Calculated properties

DFT-r2SCAN gives ZrVC$_{2}$ in P4/mmm a unit cell volume (4 atoms) of 44.38 Å³.

DFT-PBE gives rhodochrosite (MnCO3) a unit cell volume (hexagonal axes) of 315.2 Å³ and a number of formula units Z of 6.

DFT-r2SCAN gives BaNbS3 in Pm-3m a cell volume (Z = 1) of 116.0 Å³.

PET-OMAD-S (machine-learned potential) predicts that ZnInGaTe$_{4}$ in I$\bar{4}$ has a unit cell volume of 434.3 Å³ and a number of atoms in the cell of 14.

MS2 gives SiGe in P3m1 a unit-cell volume of 171.1 Å³, a number of formula units Z of 4 and a volume per atom of 21.39 Å³.

r2SCAN+rVV10 predicts that Mg$_{2}$HgZn$_{2}$Se$_{5}$ in I$\bar{4}$m2 has a unit cell volume of 501.6 Å³, a number of formula units Z of 2 and a volume per atom of 25.08 Å³.

DFT-PBEsol predicts that TiAuZnGa in P$\bar{1}$ has a unit cell volume (Z = 1) of 61.38 Å³.

DFT-r2SCAN predicts that CrRh$_{6}$Ga in P4/mmm has a conventional cell volume of 108.9 Å³, a number of formula units Z of 1 and a volume per atom of 13.61 Å³.